{"compound": "Ni3Mo8N12", "space_group": "R-3", "method": "r2SCAN", "unit cell volume (hexagonal axes, Z = 3) [Å³]": 682.4, "volume per atom [Å³]": 9.890}
{"compound": "Cs₂RbScF₆", "space_group": "Fm3̄m, #225", "method": "PET-MAD-S 1.6 (machine-learned potential)", "unit cell volume [Å³]": 817.4, "number of formula units Z": 4}
{"compound": "LaLu₅IrSe₂", "space_group": "Amm2, #38", "method": "PBEsol", "unit cell volume [Å³]": 416.2, "number of formula units Z": 2, "volume per atom [Å³]": 23.12}
{"compound": "CaTaRu₂", "space_group": "P4/mmm, #123", "method": "r2SCAN", "unit cell volume [Å³]": 70.04, "number of atoms in the cell": 4}
{"compound": "W2Al2S5O3", "space_group": "P1", "method": "PET-OMAD-S (machine-learned potential)", "unit cell volume (12 atoms) [Å³]": 185.7}
{"compound": "Ta₅Rh₂", "space_group": "I4/mmm, #139", "method": "SevenNet-0 (machine-learned potential)", "unit cell volume (14 atoms) [Å³]": 242.4}
{"compound": "CaBiS₂Br", "space_group": "C2/m, #12", "method": "r2SCAN", "unit cell volume [Å³]": 552.2, "number of atoms in the cell": 20}
{"compound": "Pd2Pt3Cu2", "space_group": "C2/m", "method": "r2SCAN", "unit cell volume (14 atoms) [Å³]": 199.8}